{"compound": "tetragonal Ga2Mn5Ge", "space_group": "I4/mmm", "method": "r2SCAN", "volume of the conventional unit cell [Å³]": 224.5, "number of atoms in the cell": 16}
{"compound": "ThPd2Ge2", "space_group": "I4/mmm", "method": "PET-OMat-S (machine-learned potential)", "volume of the conventional unit cell (10 atoms) [Å³]": 191.7}